First-principles data

tetragonal Zr₆GeSb (space group No. 81) / r2SCAN / unit cell volume 709.4 Å³ / number of formula units Z 4
monoclinic NdMg₂RuO₆ (space group No. 7) / r2SCAN / unit cell volume 224.0 Å³ / number of atoms in the cell 20
MnF2 (space group Fd-3m) / r²SCAN+U / unit cell volume 773.0 Å³ / number of formula units Z 8 / volume per atom 32.21 Å³
rhombohedral Co₃NiSi₄ (space group No. 146) / MACE-MPA-0 (machine-learned potential) / unit cell volume (hexagonal axes) 259.6 Å³ / number of atoms in the cell 24
LaAgSb2O5 (space group P4/mbm) / r²SCAN+rVV10 / unit cell volume (Z = 2) 267.3 Å³
rhombohedral NiF₃ (nickel trifluoride) (space group No. 148) / r²SCAN+U / unit cell volume (hexagonal axes, 24 atoms) 257.0 Å³
rhombohedral KMn₈O₁₃ (space group No. 148) / PBE+U / unit cell volume (hexagonal axes, Z = 3) 764.3 Å³
trigonal SiC (silicon carbide) (space group No. 156) / PBEsol / unit cell volume 64.38 Å³ / number of formula units Z 3 / volume per atom 10.73 Å³
tetragonal KNa₂BiO₄ (space group No. 121) / r2SCAN / unit cell volume 268.8 Å³ / number of atoms in the cell 16
CaIBr (space group Imma) / r²SCAN+rVV10 / unit cell volume (12 atoms) 455.4 Å³
VReS3Se (space group P3m1) / PBE+D3(BJ) / unit cell volume (Z = 2) 202.8 Å³ / volume per atom 16.90 Å³
monoclinic InSbSe₄ (space group No. 10) / r²SCAN+rVV10 / unit cell volume (6 atoms) 156.0 Å³